| crystal | space group | case | method | vacuum work function [eV] |
|---|---|---|---|---|
| Rh2NiMg3 (151) | Cmmm | spin-paired calculation | DFT (PBEsol) | 3.93 |
| Y3PTe2 (001) | C2/m | a half layer of Te termination above 3 Y | r2SCAN+rVV10 | 4.55 |
| Zn4PtPdLa2 (001) | Amm2 | La termination above 2 Zn and Pt | DFT (r2SCAN) | 2.62 |
| VHf2S4Te2 | C2/m | two-dimensional (2D) nanosheet, number of layers: 2 | r2SCAN+D3(BJ) | 5.72 |
| W2OsN | P-6m2 | (0001) surface | DFT (r2SCAN) | 5.57 |
| NiBa2P (11-20) | R3m | 8.2 Å thick layer | hybrid DFT (HSE06) | 2.24 |
| PtCo4Ir (10-10) | P-3m1 | 6.8 Å thick layer | hybrid DFT (HSE06) | 4.66 |
| Ni3Hf2Si4 (001) | Cmce | Ni termination above Si | DFT (r2SCAN) | 4.35 |
| AuPt3Sr2Si4 (101) | P-4m2 | 2 Sr termination above PtSi | DFT (r2SCAN) | 1.89 |
| Pt5Er (11-20) | P6/mmm | - | DFT (r2SCAN) | 5.04 |
| Y4Pd3Si | Pmm2 | (011) surface, ending in Y over Pd and Si | DFT (r2SCAN) | 3.30 |
| Ag2Pd5Sb (114) | I4/mmm | - | DFT (r2SCAN) | 4.77 |